CaCrGe$_{2}$O$_{6}$ (#14)
functional: r2SCAN+U
energy above hull (E$_{hull}$): 133 meV atom⁻¹
mass density: 4.59 g/cm3